Computed values

## Al1 F3(001) [Cmcm], top layer half a plane of F, then F and Al, from the bulk band edges
r²SCAN results
conduction band minimum below the vacuum level: 3.17 eV

## Y2SnSe4 [C2/m], (100) surface, ending in half a plane of Sn over Se, from the bulk band edges
HSE06 results
conduction band minimum below the vacuum level: 3.47 eV

## Ni1 O2 [P6_3mc], isolated sheet, 1-layer slab
HSEsol results
conduction band minimum below the vacuum level: 6.80 eV

## Ca3Al2O6 [I4/mmm], (101) surface, 7.2 Å film
HSE06 results
conduction band minimum below the vacuum level: 1.73 eV

## ordered CdTe0.5Se0.5(001) [P-4m2], top layer half a plane of Cd, then Se, from the bulk band edges
r2SCAN+rVV10 results
conduction band minimum below the vacuum level: 4.60 eV

## scheelite-type CaMoO4 [I41/a], (112) surface, ending in O over O, from the bulk band edges
HSE06 results
conduction band minimum below the vacuum level: 3.64 eV

## Al1 As1 In1 Sb1(100) [Pmn2_1], 10.8 Å thin film
HSE06 results
conduction band minimum below the vacuum level: 3.66 eV

## Ca3In2P4 [Pnnm], (010) surface, ending in Ca over P, from the bulk band edges
r²SCAN results
conduction band minimum below the vacuum level: 2.05 eV

## VNbO4 [I41/a], (001) surface, 12.6 Å film
r2SCAN+D3(BJ)-ATM results
conduction band minimum below the vacuum level: 4.68 eV

## Cu2 S1 Te2 Zr1(100) [C2/m], top layer Cu, then TeS, from the bulk band edges
HSE06 results
conduction band minimum below the vacuum level: 3.97 eV

## Ag1 Al1 Se1 Te1(11-1) [Cc], top layer Ag, then Se, from the bulk band edges
r2SCAN+rVV10 results
conduction band minimum below the vacuum level: 3.80 eV

## Cd1 Cu2 Ge1 Se3 Te1(001) [Cm], top layer half a plane of Cu, then TeSe, from the bulk band edges
HSE06 results
conduction band minimum below the vacuum level: 4.14 eV